According to r2SCAN, Y₂MgF₈ in C2/m has an ωLO,max of 693 1/cm.